Calculated properties

Q: What does r2SCAN meta-GGA give for a substitutionally disordered alloy of Nb3Te0.5Ga0.5 in Pm-3n?
A: The formation energy is -0.25 eV per atom.

Q: What does r2SCAN+U give for Mn2OF3 in Imma?
A: The formation energy is -2.64 eV per atom.

In the lab, Si2Ta (P6422) shows a formation enthalpy of -27.9 kcal/mol (298 K).
Q: What does r2SCAN, corrected for spin-orbit coupling give for C40 Si2Ta?
A: The formation energy is -0.46 eV per atom.

Q: What does DFT (PBEsol) give for GaMn2Zn in I4/mmm?
A: The formation energy is 0.01 eV per atom.

Task: estimate the r2SCAN meta-GGA result for CsSc8Te10 in Pmm2 (spin-paired calculation).
Answer: formation energy -1.42 eV per atom

Q: What does r2SCAN+rVV10 give for Pu2TeCl2 in R-3m?
A: The formation energy is -1.88 eV per atom.

Q: What does TM give for LiPo2Y in R-3m?
A: The formation energy is -1.08 eV per atom.

In experiments on O2Zr (phase not stated), the formation enthalpy is -1090 kJ/mol (298 K).
Q: What does r2SCAN meta-GGA give for O2Zr in Pca2_1?
A: The formation energy is -3.73 eV per atom.

Task: estimate the PBE0 result for F15Hf2LuZn2 in R3c.
Answer: formation energy -3.58 eV per atom

Q: What does PET-MAD-S 1.6 (machine-learned potential) give for NbSiTi in P-62m?
A: The formation energy is -0.74 eV per atom.

Task: estimate the r2SCAN meta-GGA result for Ba2O12Os3Sr in R-3m.
Answer: formation energy -1.88 eV per atom

Task: estimate the r2SCAN meta-GGA result for LiAg2VO4 in I-42m.
Answer: formation energy -1.66 eV per atom

Task: estimate the r2SCAN meta-GGA result for Cu2PdPt3 in P-3m1.
Answer: formation energy -0.14 eV per atom

Task: estimate the r2SCAN+U result for Fe2O8PaV in I-4m2.
Answer: formation energy -2.24 eV per atom

Task: estimate the r2SCAN meta-GGA result for La3Ru2Sn7 in Cmmm.
Answer: formation energy -0.61 eV per atom

Q: What does optB86b-vdW give for C4HfNbTa2 in P2/m?
A: The formation energy is -0.78 eV per atom.